r2SCAN run on C14 Ti2Ni3Si finished: density ρ = 6.71 g/cc, ΔE vs. competing phases = 19 meV per atom, E_coh per atom = 5.30 eV atom⁻¹, N(EF) = 0.86 per eV per atom
r2SCAN run on NaCl-type InAs, uniaxial strain ε = -3% along [110] finished: density ρ = 6.948 g/cc, mean NN distance = 2.824 Å, smallest first-neighbour distance of arsenic = 2.824 Å, first-shell As bond distance (max.) = 2.846 Å, average Poisson strain = 0.936 %; vs experiment: unstrained InAs (zincblende, F-43m): density 5.667 g/cm³
r²SCAN+rVV10 run on hexagonal SnNbSe2 (tin niobium selenide) in P-6m2 finished: density ρ = 6.54 g/cc, ΔE vs. competing phases = 6 meV per atom, E_coh per atom = 4.66 eV atom⁻¹, N(EF) = 0.29 per eV per atom
r2SCAN run on monoclinic NaTcO(AsO4) in C2/c finished: density ρ = 4.67 g/cc, ΔE vs. competing phases = -21 meV per atom, E_coh per atom = 4.72 eV atom⁻¹
r2SCAN run on cubic Ce-Zn compound CeZn in Pm-3m finished: density ρ = 6.85 g/cc
r²SCAN+U run on monoclinic Cu2NiF8 (copper nickel fluoride) in C2 finished: density ρ = 4.06 g/cc, ΔE vs. competing phases = 61 meV per atom
PBEsol run on monoclinic CdSn2HgSe4 (cadmium tin mercury selenide) in P2/m finished: density ρ = 7.371 g/cc, mean NN distance = 2.867 Å, cell length a = 7.022 Å, lattice parameter b = 4.120 Å, lattice parameter c = 7.189 Å, lattice angle β of the conventional cell = 110.2 °
r2SCAN run on hexagonal Y-Th-Sn compound Y2Th3Sn3 in P63/mcm finished: density ρ = 8.53 g/cc, ΔE vs. competing phases = 35 meV per atom, E_coh per atom = 5.13 eV atom⁻¹, N(EF) = 0.71 per eV per atom
r²SCAN+D3(BJ) run on rhombohedral NbWS4 (niobium tungsten sulfide) in R-3m, superlattice with a 1 + 1 repeat finished: density ρ = 5.936 g/cc, mean NN distance = 2.442 Å, cell length a = 3.291 Å, lattice parameter c = 36.23 Å, average distance between Nb and its 6 nearest neighbours = 2.459 Å, average distance between W and its 6 nearest neighbours = 2.425 Å
r²SCAN+rVV10 run on amorphous Sb37Se63 (at.%) finished: density ρ = 5.187 g/cc, bond length averaged over all bonds = 2.645 Å, formation energy per atom = -0.161 eV atom⁻¹
r²SCAN+rVV10 run on amorphous In20As9Te71 (at.%) (remark: a learned potential made the glass) finished: density ρ = 5.683 g/cc, Young's modulus = 22.255 GPa, mean coordination number = 2.920, bond length averaged over all bonds = 2.835 Å, formation energy per atom = -0.103 eV atom⁻¹
r2SCAN run on rock-salt BaO finished: density ρ = 5.98 g/cc, ΔE vs. competing phases = -511 meV per atom, E_coh per atom = 5.20 eV atom⁻¹; vs experiment: density 5.992 g/cm³ (cubic, single crystal, 298 K), cohesive energy 5.09 eV per atom
r²SCAN+U run on Pb4HfMo3O15 in P21 finished: density ρ = 7.33 g/cc, ΔE vs. competing phases = 108 meV per atom
r2SCAN run on tetragonal CaNiO2 (calcium nickel oxide) in P4/mmm finished: density ρ = 4.777 g/cc, mean NN distance = 2.030 Å, cell length a = 3.766 Å, lattice parameter c = 3.205 Å, avg. NN distance at the Ni site (4 neighbors) = 1.883 Å
r²SCAN+rVV10 run on triclinic MgSO3·5H2O in P-1 finished: density ρ = 1.91 g/cc, ΔE vs. competing phases = 34 meV per atom, E_coh per atom = 3.87 eV atom⁻¹
r2SCAN run on monoclinic TlSbO2 in C2/c finished: density ρ = 6.99 g/cc, ΔE vs. competing phases = 9 meV per atom, E_coh per atom = 3.77 eV atom⁻¹
r2SCAN run on monoclinic TaSi (tantalum silicide) in C2/c finished: density ρ = 11.26 g/cc, ΔE vs. competing phases = 115 meV per atom, E_coh per atom = 6.78 eV atom⁻¹, N(EF) = 0.39 per eV per atom
r²SCAN+rVV10 run on amorphous HfO2–Al2O3–SiO2 (55.8 mol% HfO2, 16.3 mol% Al2O3, 27.9 mol% SiO2) (remark: a learned potential made the glass) finished: density ρ = 6.20 g/cc
r2SCAN run on amorphous Ni70W21P9 (remark: a learned potential made the glass) finished: density ρ = 11.655 g/cc, mean coordination number = 12.087, bond length averaged over all bonds = 2.536 Å, formation energy per atom = -0.019 eV atom⁻¹
r²SCAN+rVV10 run on cubic Ag2TiSnO6 (silver titanium tin oxide) in Pn-3 finished: density ρ = 7.00 g/cc, ΔE vs. competing phases = 49 meV per atom, E_coh per atom = 4.81 eV atom⁻¹
r²SCAN+rVV10 run on tetragonal YBiTe (yttrium bismuth telluride) in P4/nmm finished: density ρ = 7.97 g/cc, ΔE vs. competing phases = -13 meV per atom, E_coh per atom = 4.33 eV atom⁻¹, N(EF) = 0.12 per eV per atom
r²SCAN+U run on orthorhombic BaNiO2 (barium nickel oxide) in Cmcm finished: density ρ = 6.03 g/cc, ΔE vs. competing phases = 22 meV per atom
r2SCAN run on monoclinic Ba3BiRuIrO9 in Cc finished: density ρ = 7.78 g/cc
r2SCAN run on triclinic Ti6Ta5NbN14 (titanium tantalum niobium nitride) in P1 finished: density ρ = 8.97 g/cc, E_coh per atom = 7.01 eV atom⁻¹, N(EF) = 0.16 per eV per atom